{"formula": "V3SiC2", "sg": "P6_3/mmc", "xc": "r2SCAN, harmonic, at constant volume", "harmonic heat capacity at 298 K by r2SCAN [J/(mol K)]": 111.6}
{"formula": "ordered Ta2.5Nb0.5Si", "sg": "P-4m2", "xc": "PBEsol+DMFT", "electronic heat capacity coefficient γ [mJ/(mol K²)]": 11.872}
{"formula": "Sr2PtSn2 intermetallic", "sg": "C2/m", "xc": "r2SCAN meta-GGA", "energy above hull [meV/atom]": 20, "cohesive energy [eV/atom]": 4.02, "states at Fermi level [per eV per atom]": 0.45, "unenhanced Sommerfeld coefficient [mJ/(mol K²)]": 5.30, "density [g/cm³]": 7.03, "formation energy with spin-orbit coupling [eV/atom]": -0.848}
{"formula": "SrMg4Au5", "sg": "P4/mmm", "xc": "r2SCAN meta-GGA", "energy above hull [meV/atom]": 46, "cohesive energy [eV/atom]": 3.19, "states at Fermi level [per eV per atom]": 0.35, "unenhanced Sommerfeld coefficient [mJ/(mol K²)]": 8.3, "density [g/cm³]": 10.08, "formation energy with spin-orbit coupling [eV/atom]": -0.620}
{"formula": "Pd3CuGa2 intermetallic", "sg": "Ibam", "xc": "r2SCAN meta-GGA", "energy above hull [meV/atom]": 49, "cohesive energy [eV/atom]": 4.15, "states at Fermi level [per eV per atom]": 0.27, "unenhanced Sommerfeld coefficient [mJ/(mol K²)]": 3.78, "density [g/cm³]": 9.91}
{"formula": "ordered Mg0.75Cd0.25S", "sg": "Cmmm", "xc": "r2SCAN+rVV10, harmonic", "ratio of the lowest phonon gap's upper edge to its lower (1 if there is no gap) by r2SCAN": 1, "zero-point energy by r2SCAN [meV per atom]": 38.3, "vibrational entropy at 298 K by r2SCAN [J/(mol K)]": 56.2}
{"formula": "Be2GeON2", "sg": "P-4m2", "xc": "PET-MAD, harmonic, at constant volume, on a structure that the potential relaxed and DFT didn't", "harmonic heat capacity at 298 K by a learned potential [J/(mol K)]": 84.0}
{"formula": "Co3Ni", "sg": "I4/mmm", "case": "(100) surface, 3.5 Å film", "xc": "PBEsol+DMFT", "electronic heat capacity coefficient γ [mJ/(mol K²)]": 181.32}
{"formula": "Ni8PdS8", "sg": "Fm-3m", "xc": "r2SCAN meta-GGA", "energy above hull [meV/atom]": 23, "cohesive energy [eV/atom]": 4.27, "states at Fermi level [per eV per atom]": 0.90, "unenhanced Sommerfeld coefficient [mJ/(mol K²)]": 36.0, "density [g/cm³]": 5.34}
{"formula": "HfTe", "sg": "P-6m2", "xc": "r2SCAN meta-GGA", "energy above hull [meV/atom]": 42, "cohesive energy [eV/atom]": 5.08, "states at Fermi level [per eV per atom]": 0.09, "unenhanced Sommerfeld coefficient [mJ/(mol K²)]": 0.44, "density [g/cm³]": 10.84, "formation energy with spin-orbit coupling [eV/atom]": -0.758}
{"formula": "Mg2Ga5Al", "sg": "Pbam", "xc": "r2SCAN meta-GGA", "energy above hull [meV/atom]": 84, "cohesive energy [eV/atom]": 2.69, "states at Fermi level [per eV per atom]": 0.33, "unenhanced Sommerfeld coefficient [mJ/(mol K²)]": 6.16, "density [g/cm³]": 4.99}
{"formula": "Nb2MoSi6 (niobium molybdenum silicide)", "sg": "C222", "xc": "r2SCAN meta-GGA", "lowest optical phonon at the zone centre (negative if imaginary) [cm⁻¹]": 162.7, "mean linear thermal expansion coefficient at 300 K [10⁻⁶/K]": 7.055, "mean Grüneisen parameter at 300 K": 1.615, "heat capacity at constant pressure at 300 K [J/(mol K)]": 196.20, "entropy at 298.15 K [J/(mol K)]": 187.74}
{"formula": "LaCo2Al10 intermetallic", "sg": "Cmcm", "xc": "r2SCAN meta-GGA", "energy above hull [meV/atom]": 24, "cohesive energy [eV/atom]": 4.15, "states at Fermi level [per eV per atom]": 0.32, "unenhanced Sommerfeld coefficient [mJ/(mol K²)]": 9.9, "density [g/cm³]": 4.28}
{"formula": "64HfO2–24ZrO2–12MgO glass (mol%)", "xc": "r2SCAN+rVV10", "remark": "a learned potential made the glass", "vibrational entropy at 300 K [k_B per atom]": 2.36, "zero-point energy [meV/atom]": 68.0}
{"formula": "Ag5CuSe4 (silver copper selenide)", "sg": "Immm", "xc": "r2SCAN meta-GGA", "energy above hull [meV/atom]": 83, "cohesive energy [eV/atom]": 2.89, "states at Fermi level [per eV per atom]": 0.42, "unenhanced Sommerfeld coefficient [mJ/(mol K²)]": 9.8, "density [g/cm³]": 7.40}
{"formula": "rocksalt columbium carbide (NbC)", "sg": "Fm-3m", "case": "-1% isotropic strain within the (110) plane", "xc": "PBEsol+DMFT", "electronic heat capacity coefficient γ [mJ/(mol K²)]": 1.788, "experimental value": "unstrained NbC (Fm-3m): Sommerfeld coefficient 2.84 mJ/(mol K²) (nearly stoichiometric, composition closest to 1:1)"}
{"formula": "Ni2Pt2AlSi7 (nickel platinum aluminum silicide)", "sg": "Fmm2", "xc": "PBEsol+DMFT", "electronic heat capacity coefficient γ [mJ/(mol K²)]": 5.58}
{"formula": "Hf4Fe7Si6", "sg": "Im-3m", "xc": "r2SCAN meta-GGA", "energy above hull [meV/atom]": 69, "cohesive energy [eV/atom]": 5.56, "states at Fermi level [per eV per atom]": 0.55, "unenhanced Sommerfeld coefficient [mJ/(mol K²)]": 22.1, "density [g/cm³]": 9.18, "formation energy with spin-orbit coupling [eV/atom]": -0.496}
{"formula": "amorphous Al61Zr31Hf8 oxide", "xc": "r2SCAN+rVV10", "remark": "a learned potential made the glass", "vibrational entropy at 300 K [k_B per atom]": 1.88, "zero-point energy [meV/atom]": 81.2}
{"formula": "Ti2Ni2SnSb", "sg": "I-42d", "xc": "r2SCAN meta-GGA", "isochoric heat capacity (50 K) [J/(mol K)]": 30.6, "isochoric heat capacity (100 K) [J/(mol K)]": 85.8, "isochoric heat capacity (200 K) [J/(mol K)]": 127.8, "isochoric heat capacity (298 K) [J/(mol K)]": 139.2, "isochoric heat capacity (600 K) [J/(mol K)]": 147.0, "isochoric heat capacity (1000 K) [J/(mol K)]": 148.8}
{"formula": "normal spinel magnesium aluminium oxide (MgAl2O4)", "xc": "r2SCAN, quasi-harmonic to first order, at constant pressure, with the electrons' part, if any", "heat capacity at constant pressure at 300 K by r2SCAN [J/(mol K)]": 116.2, "experimental value": "heat capacity 27.71 cal/(mol K) (298 K)"}
{"formula": "Mg4CuAg3 intermetallic", "sg": "P4/mmm", "xc": "r2SCAN meta-GGA", "energy above hull [meV/atom]": 18, "cohesive energy [eV/atom]": 2.59, "states at Fermi level [per eV per atom]": 0.30, "unenhanced Sommerfeld coefficient [mJ/(mol K²)]": 5.68, "density [g/cm³]": 5.80}
{"formula": "VW intermetallic", "sg": "Cmmm", "xc": "PBEsol+DMFT", "electronic heat capacity coefficient γ [mJ/(mol K²)]": 5.288}
{"formula": "Co2Ca2SiN", "sg": "Immm", "xc": "PBEsol+DMFT", "electronic heat capacity coefficient γ [mJ/(mol K²)]": 11.346}